Calculated properties

With r2SCAN+rVV10, we obtain for YCu2Sb2O4Se2 [I4/mmm, #139] a unscreened plasma energy of free electrons of 2.03 eV, a least unscreened plasma energy over polarisations of 0.57 eV, a lowest plasmon of 1.20 eV, a width of clear window above plasmon of 0.58 eV, a sunlight absorbed by an opaque piece of 68 % and a daylight through a 10 nm film of 57 %.
With DFT (r2SCAN), we obtain for Sr5Zn2Sn5 [C2/m] a unscreened plasma energy of free electrons of 2.22 eV, a least unscreened plasma energy over polarisations of 0.54 eV, a lowest plasmon of 11.32 eV, a plasmonic quality −ε1/ε2 at 633 nm of 0.22, a sunlight absorbed by an opaque piece of 46 % and a daylight through a 10 nm film of 35 %.
With DFT (r2SCAN), we obtain for Th6CoTl2 [P-62m, #189] a unscreened plasma energy of free electrons of 3.76 eV, a least unscreened plasma energy over polarisations of 2.91 eV, a lowest plasmon of 12.21 eV, a plasmonic quality −ε1/ε2 at 633 nm of 0.51, a sunlight absorbed by an opaque piece of 30 % and a daylight through a 10 nm film of 16 %.
With DFT (r2SCAN), we obtain for La3Ni2IrZn3 [P-62m, #189] a unscreened plasma energy of free electrons of 3.40 eV, a least unscreened plasma energy over polarisations of 3.21 eV, a lowest plasmon of 12.31 eV, a plasmonic quality −ε1/ε2 at 633 nm of 0.36, a sunlight absorbed by an opaque piece of 37 % and a daylight through a 10 nm film of 28 %.
Calculations on Rh3Pt [Pm-3m, #221] with DFT (r2SCAN) yield a unscreened plasma energy of free electrons of 9.47 eV, a lowest plasmon of 8.67 eV, a plasmonic quality −ε1/ε2 at 633 nm of 1.1, a sunlight absorbed by an opaque piece of 17 %, a daylight through a 10 nm film of 11 % and a mean interband ε2 from 800 to 2500 nm of 57.
With DFT (r2SCAN), we obtain for Ti2NbSi [Cmcm, #63] a unscreened plasma energy of free electrons of 3.08 eV, a least unscreened plasma energy over polarisations of 2.49 eV, a lowest plasmon of 19.01 eV, a sunlight absorbed by an opaque piece of 42 %, a daylight through a 10 nm film of 21 % and a width of hyperbolic range of 0.00 eV.
Calculations on MgAgAu [Imm2, #44] with DFT (r2SCAN) yield a unscreened plasma energy of free electrons of 8.26 eV, a least unscreened plasma energy over polarisations of 8.02 eV, a plasmonic quality −ε1/ε2 at 633 nm of 4.0, a sunlight absorbed by an opaque piece of 16 %, a daylight through a 10 nm film of 47 % and a width of hyperbolic range of 0.00 eV.
With DFT (r2SCAN), we obtain for NiRhCuSn [F-43m, #216] a unscreened plasma energy of free electrons of 5.68 eV, a lowest plasmon of 13.67 eV, a plasmonic quality −ε1/ε2 at 633 nm of 0.08, a sunlight absorbed by an opaque piece of 41 %, a daylight through a 10 nm film of 32 % and a mean interband ε2 from 800 to 2500 nm of 21.
With DFT (r2SCAN), we obtain for Y2PtAl3 [P63/mmc] a unscreened plasma energy of free electrons of 3.52 eV, a least unscreened plasma energy over polarisations of 2.84 eV, a lowest plasmon of 15.38 eV, a sunlight absorbed by an opaque piece of 46 %, a daylight through a 10 nm film of 23 % and a width of hyperbolic range of 0.00 eV.
Calculations on YRh6In5 [Cmmm] with DFT (r2SCAN) yield a unscreened plasma energy of free electrons of 3.61 eV, a least unscreened plasma energy over polarisations of 3.43 eV, a lowest plasmon of 12.81 eV, a sunlight absorbed by an opaque piece of 48 %, a daylight through a 10 nm film of 26 % and a width of hyperbolic range of 0.00 eV.
With DFT (r2SCAN), we obtain for ScTi5 [P-62m, #189] a unscreened plasma energy of free electrons of 2.69 eV, a least unscreened plasma energy over polarisations of 2.49 eV, a lowest plasmon of 8.95 eV, a sunlight absorbed by an opaque piece of 41 %, a daylight through a 10 nm film of 16 % and a width of hyperbolic range of 0.00 eV.
Calculations on Sr3Ag3Ga8 [Immm, #71] with DFT (r2SCAN) yield a unscreened plasma energy of free electrons of 3.90 eV, a least unscreened plasma energy over polarisations of 3.55 eV, a lowest plasmon of 12.07 eV, a plasmonic quality −ε1/ε2 at 633 nm of 0.12, a sunlight absorbed by an opaque piece of 40 % and a daylight through a 10 nm film of 19 %.
With DFT (r2SCAN), we obtain for LaFeBN [P4/nmm, #129] a unscreened plasma energy of free electrons of 2.70 eV, a least unscreened plasma energy over polarisations of 1.55 eV, a lowest plasmon of 13.61 eV, a sunlight absorbed by an opaque piece of 52 %, a daylight through a 10 nm film of 32 % and a width of hyperbolic range of 0.00 eV.
With DFT (r2SCAN), we obtain for La2Ir3ZnAs4 [P-4m2, #115] a unscreened plasma energy of free electrons of 4.13 eV, a least unscreened plasma energy over polarisations of 3.19 eV, a lowest plasmon of 16.62 eV, a sunlight absorbed by an opaque piece of 49 %, a daylight through a 10 nm film of 34 % and a width of hyperbolic range of 0.00 eV.
Calculations on Ti2VCu [P4/mmm, #123] with DFT (r2SCAN) yield a unscreened plasma energy of free electrons of 2.54 eV, a least unscreened plasma energy over polarisations of 2.41 eV, a lowest plasmon of 15.37 eV, a sunlight absorbed by an opaque piece of 45 %, a daylight through a 10 nm film of 23 % and a width of hyperbolic range of 0.00 eV.
With DFT (r2SCAN), we obtain for NdPdCd2 [Cmcm] a unscreened plasma energy of free electrons of 3.52 eV, a least unscreened plasma energy over polarisations of 2.49 eV, a lowest plasmon of 11.52 eV, a sunlight absorbed by an opaque piece of 41 %, a daylight through a 10 nm film of 21 % and a width of hyperbolic range of 0.00 eV.
With DFT (r2SCAN), we obtain for half-Heusler MnNiAs a unscreened plasma energy of free electrons of 4.95 eV, a lowest plasmon of 1.33 eV, a width of clear window above plasmon of 0.00 eV, a sunlight absorbed by an opaque piece of 52 %, a daylight through a 10 nm film of 36 % and a mean interband ε2 from 800 to 2500 nm of 11.
Calculations on LiRuIn2 [Fm-3m, #225] with DFT (r2SCAN) yield a unscreened plasma energy of free electrons of 6.08 eV, a lowest plasmon of 11.60 eV, a plasmonic quality −ε1/ε2 at 633 nm of 0.45, a sunlight absorbed by an opaque piece of 36 %, a daylight through a 10 nm film of 35 % and a mean interband ε2 from 800 to 2500 nm of 25.
Calculations on BaRh2AsP [Cmcm, #63] with DFT (r2SCAN) yield a unscreened plasma energy of free electrons of 2.97 eV, a least unscreened plasma energy over polarisations of 2.65 eV, a lowest plasmon of 13.36 eV, a sunlight absorbed by an opaque piece of 52 %, a daylight through a 10 nm film of 39 % and a width of hyperbolic range of 0.00 eV.
With DFT (r2SCAN), we obtain for Ba2MgRuO6 [Fm-3m, #225] a unscreened plasma energy of free electrons of 1.43 eV, a lowest plasmon of 0.70 eV, a width of clear window above plasmon of 0.73 eV, a sunlight absorbed by an opaque piece of 76 %, a daylight through a 10 nm film of 51 % and a mean interband ε2 from 800 to 2500 nm of 0.62.
With DFT (r2SCAN), we obtain for V4C2P [Cmcm, #63] a unscreened plasma energy of free electrons of 2.88 eV, a least unscreened plasma energy over polarisations of 2.56 eV, a lowest plasmon of 22.72 eV, a plasmonic quality −ε1/ε2 at 633 nm of 0.14, a sunlight absorbed by an opaque piece of 40 % and a daylight through a 10 nm film of 23 %.
With DFT (r2SCAN), we obtain for Y12Cu6Al [Im-3, #204] a unscreened plasma energy of free electrons of 1.54 eV, a lowest plasmon of 12.37 eV, a plasmonic quality −ε1/ε2 at 633 nm of 0.16, a sunlight absorbed by an opaque piece of 42 %, a daylight through a 10 nm film of 30 % and a mean interband ε2 from 800 to 2500 nm of 42.
With DFT (r2SCAN), we obtain for NdNi2P2 [I4/mmm, #139] a unscreened plasma energy of free electrons of 4.45 eV, a least unscreened plasma energy over polarisations of 4.21 eV, a lowest plasmon of 17.46 eV, a sunlight absorbed by an opaque piece of 47 %, a daylight through a 10 nm film of 31 % and a width of hyperbolic range of 0.00 eV.
Calculations on Te [C2/m] with r2SCAN+rVV10 yield a unscreened plasma energy of free electrons of 2.96 eV, a least unscreened plasma energy over polarisations of 1.83 eV, a lowest plasmon of 5.28 eV, a plasmonic quality −ε1/ε2 at 633 nm of 3.6, a sunlight absorbed by an opaque piece of 10 % and a daylight through a 10 nm film of 22 %.
With DFT (r2SCAN), we obtain for NiAl6 [Cmcm, #63] a unscreened plasma energy of free electrons of 6.21 eV, a least unscreened plasma energy over polarisations of 5.26 eV, a lowest plasmon of 16.77 eV, a plasmonic quality −ε1/ε2 at 633 nm of 1.2, a sunlight absorbed by an opaque piece of 18 % and a daylight through a 10 nm film of 13 %.
With DFT (r2SCAN), we obtain for FeCoGaGe [F-43m] a unscreened plasma energy of free electrons of 3.80 eV, a lowest plasmon of 20.15 eV, a plasmonic quality −ε1/ε2 at 633 nm of 0.12, a sunlight absorbed by an opaque piece of 46 %, a daylight through a 10 nm film of 28 % and a mean interband ε2 from 800 to 2500 nm of 30.
Calculations on ScSi [Pnma, #62] with DFT (r2SCAN) yield a unscreened plasma energy of free electrons of 3.71 eV, a least unscreened plasma energy over polarisations of 2.31 eV, a lowest plasmon of 16.20 eV, a sunlight absorbed by an opaque piece of 50 %, a daylight through a 10 nm film of 29 % and a width of hyperbolic range of 0.18 eV.
With DFT (r2SCAN), we obtain for LaRu2Sn2B [P4/mmm, #123] a unscreened plasma energy of free electrons of 3.69 eV, a least unscreened plasma energy over polarisations of 3.24 eV, a lowest plasmon of 8.88 eV, a sunlight absorbed by an opaque piece of 52 %, a daylight through a 10 nm film of 34 % and a width of hyperbolic range of 0.00 eV.
With r2SCAN+rVV10, we obtain for Ba2GeAsP [P2_1/m, #11] a unscreened plasma energy of free electrons of 2.68 eV, a least unscreened plasma energy over polarisations of 0.87 eV, a lowest plasmon of 10.73 eV, a sunlight absorbed by an opaque piece of 61 %, a daylight through a 10 nm film of 53 % and a width of hyperbolic range of 0.91 eV.
With DFT (r2SCAN), we obtain for VRhIr4 [Cmmm, #65] a unscreened plasma energy of free electrons of 5.85 eV, a least unscreened plasma energy over polarisations of 4.65 eV, a plasmonic quality −ε1/ε2 at 633 nm of 0.32, a sunlight absorbed by an opaque piece of 26 %, a daylight through a 10 nm film of 8 % and a width of hyperbolic range of 0.00 eV.
With DFT (r2SCAN), we obtain for Nb2RhSi2 [C2/m, #12] a unscreened plasma energy of free electrons of 2.56 eV, a least unscreened plasma energy over polarisations of 2.38 eV, a lowest plasmon of 20.57 eV, a sunlight absorbed by an opaque piece of 44 %, a daylight through a 10 nm film of 19 % and a width of hyperbolic range of 0.00 eV.
With DFT (r2SCAN), we obtain for Hf2MoAl [P4/mmm] a unscreened plasma energy of free electrons of 4.32 eV, a least unscreened plasma energy over polarisations of 3.52 eV, a lowest plasmon of 19.02 eV, a sunlight absorbed by an opaque piece of 47 %, a daylight through a 10 nm film of 20 % and a width of hyperbolic range of 0.00 eV.